HfFe4Zn [No. 216]; r²SCAN; colour CIELAB (L*) 80; colour CIELAB (a*) -6; colour CIELAB (b*) 6; colour CIELAB (C*) 9
NiCrTiS4 [No. 74], temperature: 300 K; r²SCAN (remark: metallic, and in good metals electrons carry most of the heat; the lattice part leaves out scattering by electrons, so may be too high); lattice thermal conductivity (a) 6.0 W/(m K); lattice thermal conductivity (b) 8.0 W/(m K); lattice thermal conductivity (c) 5.7 W/(m K)
CaNiSc4O8 [No. 160]; r2SCAN+U shifted to the HSE06 gap; refractive index at long wavelengths 1.93; electronic permittivity 3.73; refractive index at 589 nm 1.97; birefringence at long wavelengths 0.028; birefringence at 589 nm 0.029; Abbe number 38
Co2P2O7 [No. 14]; r2SCAN+U; elastic constant (C44) 70.2 GPa; elastic constant (C55) 75.7 GPa; elastic constant (C66) 73.9 GPa; elastic constant (C15) 10.8 GPa; elastic constant (C25) 4.5 GPa; elastic constant (C35) 17.4 GPa
amorphous ZrSiO4, interstitial H; HSE06 (remark: this method missed its lab check; a learned potential made the glass; only 3 of 6 sites gave a value); standard deviation over sites of the vertical level above valence band (charge 0 to +1) 0.18 eV
ZnGa2Te4 [No. 111]; r²SCAN; volume 30.6 Å³/atom
ScZrIn2 [No. 47]; r²SCAN; plasma frequency 3.37 eV; rms Fermi velocity 4.44 ×10⁵ m/s; resistivity times mean free path 21.1 ×10⁻¹⁶ Ω m²; lowest plasma frequency 2.36 eV; highest plasma frequency 4.07 eV; resistivity times mean free path along best axis 14.7 ×10⁻¹⁶ Ω m²
Rb3FeF6 [Fm-3m]; HSE06; sizes of the largest moments within atomic spheres (Fe) 4.12 μB
amorphous As–Se–S (10 at.% As, 76 at.% Se and 14 at.% S); r²SCAN (remark: a learned potential made the glass); static dielectric constant 8.600
Sb8Se3S9 [No. 2], Sb-site vacancy, Wyckoff 2i, x = 0.14, y = 0.82, z = 0.53, growth conditions giving the defect its lowest formation energy; r2SCAN+rVV10 with HSE06 band edges; formation energy with Fermi level at valence band top (charge +3) -0.42 eV; formation energy with Fermi level at valence band top (charge +1) 0.23 eV; formation energy with Fermi level at valence band top (charge -3) 3.12 eV
amorphous HfO2, Se on O's site, mean over sites; HSE06 (remark: this method failed its lab check; a learned potential made the glass); effective correlation energy U (charge +1) -1.19 eV; effective correlation energy U (charge 0) 3.18 eV
La2GaSi2 [No. 71]; r²SCAN; resistivity at 300 K 64.4 μΩ cm